r²SCAN predicts that YPdAs (P6_3mc, #186) has a solar absorptivity of the opaque material of 51 %, a visible light transmittance of a 10 nm film of 18 %, a bandwidth of hyperbolic dispersion of 0.00 eV and an average interband ε₂ between 800 and 2500 nm of 4.4. r²SCAN predicts that Gd2SnH2 (I4/mmm, #139) has a solar absorptivity of the opaque material of 52 %, a visible light transmittance of a 10 nm film of 28 %, a bandwidth of hyperbolic dispersion of 0.00 eV and an average interband ε₂ between 800 and 2500 nm of 22. r²SCAN gives Sr2Sc2Sn2O (I4/mmm) a solar absorptivity of the opaque material of 58 %, a visible light transmittance of a 10 nm film of 33 %, a bandwidth of hyperbolic dispersion of 0.00 eV and an average interband ε₂ between 800 and 2500 nm of 14. r²SCAN predicts that Fe3GaN (R-3m, #166) has a solar absorptivity of the opaque material of 49 %, a visible light transmittance of a 10 nm film of 29 %, a bandwidth of hyperbolic dispersion of 0.00 eV and an average interband ε₂ between 800 and 2500 nm of 35. r²SCAN+rVV10 predicts that BiAs (R3m, #160) has a solar absorptivity of the opaque material of 32 %, a visible light transmittance of a 10 nm film of 6 %, a bandwidth of hyperbolic dispersion of 0.00 eV and an average interband ε₂ between 800 and 2500 nm of 52.